Simulation summary

## MgCu8 (I4/mmm)
HSE06 results
cell volume V: 227.4 Å³
number of formula units Z: 2